Computed values

Calculations on GeF3 (P21) with r2SCAN, at 0 K, by one route yield a spontaneous polarization of 20.6 μC cm⁻².